First-principles data

r2SCAN + spin-orbit coupling run on BaTa2O6 in Pbam, electrons finished: maximum power factor per unit relaxation time (PF/τ) for Seebeck magnitudes ≥ 100 μV/K at room temperature = 9.0 ×10¹⁰ W/(m K² s)
r2SCAN + spin-orbit coupling run on BaSb3 in C2/m, no. 12, n-type carriers (remark: The undoped crystal's own electrons and holes change the coefficient by 10 μV/K or more up to 10²⁰ per cm³ at 300 K, up to 10²¹ at 600 K and up to 10²¹ at 900 K, and the second set's often at heavier doping and lower temperature too. Those values, of which some even have their sign reversed, hang on the overlap, and on giving electrons and holes the same relaxation time. r2SCAN can close a real gap. HSE06 gives these bands no gap) finished: peak relaxation-time-normalized power factor at room temperature = 4.1 ×10¹⁰ W/(m K² s), peak relaxation-time-normalized power factor at 600 K = 14 ×10¹⁰ W/(m K² s), peak relaxation-time-normalized power factor at 900 K = 23 ×10¹⁰ W/(m K² s)
HSE06 + spin-orbit coupling run on Mg4ZrN4 in P-1, no. 2, n-type carriers finished: peak relaxation-time-normalized power factor at room temperature = 2.6 ×10¹⁰ W/(m K² s), peak relaxation-time-normalized power factor at 600 K = 7.1 ×10¹⁰ W/(m K² s), peak relaxation-time-normalized power factor at 900 K = 13 ×10¹⁰ W/(m K² s)
r2SCAN + spin-orbit coupling run on ZnGa2GeN4 in I-42m, no. 121, n-type carriers finished: peak relaxation-time-normalized power factor at room temperature = 1.7 ×10¹⁰ W/(m K² s), peak relaxation-time-normalized power factor at 600 K = 4.7 ×10¹⁰ W/(m K² s), peak relaxation-time-normalized power factor at 900 K = 8.5 ×10¹⁰ W/(m K² s)
r2SCAN + spin-orbit coupling run on Pr2O2S in P-3m1, no. 164, p-type conduction finished: peak relaxation-time-normalized power factor at room temperature = 9.7 ×10¹⁰ W/(m K² s), peak relaxation-time-normalized power factor at 600 K = 25 ×10¹⁰ W/(m K² s), peak relaxation-time-normalized power factor at 900 K = 40 ×10¹⁰ W/(m K² s)
HSE06 + spin-orbit coupling run on Sr3Be2O5 in P21/c, electrons finished: peak relaxation-time-normalized power factor at room temperature = 2.8 ×10¹⁰ W/(m K² s), peak relaxation-time-normalized power factor at 600 K = 7.9 ×10¹⁰ W/(m K² s), peak relaxation-time-normalized power factor at 900 K = 15 ×10¹⁰ W/(m K² s)
HSE06 + spin-orbit coupling run on Na5CuO2S in P4/mmm, electrons finished: peak relaxation-time-normalized power factor at room temperature = 5.5 ×10¹⁰ W/(m K² s), peak relaxation-time-normalized power factor at 600 K = 16 ×10¹⁰ W/(m K² s), peak relaxation-time-normalized power factor at 900 K = 26 ×10¹⁰ W/(m K² s)
r2SCAN + spin-orbit coupling run on TeSe2 in P-3m1, no. 164, p-type conduction (remark: The undoped crystal's own electrons and holes change the coefficient by 10 μV/K or more up to 10¹⁹ per cm³ at 300 K, up to 10²⁰ at 600 K and up to 10²⁰ at 900 K, and the second set's often at heavier doping and lower temperature too. Those values hang on the gap, and on giving electrons and holes the same relaxation time. r2SCAN usually makes a gap too narrow. HSE06 gives these bands a gap of 0.15 eV) finished: peak relaxation-time-normalized power factor at room temperature = 32 ×10¹⁰ W/(m K² s), peak relaxation-time-normalized power factor at 600 K = 110 ×10¹⁰ W/(m K² s), peak relaxation-time-normalized power factor at 900 K = 160 ×10¹⁰ W/(m K² s)
HSE06 + spin-orbit coupling run on BaAg2SnSe4 in I222, holes finished: peak relaxation-time-normalized power factor at room temperature = 2.7 ×10¹⁰ W/(m K² s), peak relaxation-time-normalized power factor at 600 K = 7.3 ×10¹⁰ W/(m K² s), peak relaxation-time-normalized power factor at 900 K = 13 ×10¹⁰ W/(m K² s)
HSE06 + spin-orbit coupling run on GeSb2Te4 in R3m, holes finished: peak relaxation-time-normalized power factor at room temperature = 5.2 ×10¹⁰ W/(m K² s), peak relaxation-time-normalized power factor at 600 K = 13 ×10¹⁰ W/(m K² s), peak relaxation-time-normalized power factor at 900 K = 23 ×10¹⁰ W/(m K² s)
r2SCAN + spin-orbit coupling run on RbAuBr3 in C2/m, no. 12, p-type conduction (remark: The undoped crystal's own electrons and holes change the coefficient by 10 μV/K or more up to 10¹⁹ per cm³ at 600 K and up to 10²⁰ at 900 K, and the second set's often at heavier doping and lower temperature too. Those values, of which some even have their sign reversed, hang on the gap, and on giving electrons and holes the same relaxation time. r2SCAN usually makes a gap too narrow. HSE06 gives these bands a gap of 0.76 eV) finished: peak relaxation-time-normalized power factor at room temperature = 15 ×10¹⁰ W/(m K² s), peak relaxation-time-normalized power factor at 600 K = 36 ×10¹⁰ W/(m K² s), peak relaxation-time-normalized power factor at 900 K = 47 ×10¹⁰ W/(m K² s)
r2SCAN + spin-orbit coupling run on vacancy-ordered double perovskite Cs2TeCl6, p-type conduction finished: peak relaxation-time-normalized power factor at room temperature = 20 ×10¹⁰ W/(m K² s), peak relaxation-time-normalized power factor at 600 K = 27 ×10¹⁰ W/(m K² s), peak relaxation-time-normalized power factor at 900 K = 28 ×10¹⁰ W/(m K² s)